Simulation summary

According to DFT-r2SCAN, Ti₄In₂CN in P-3m1 has a unit-cell volume (8 atoms) of 117.4 Å³.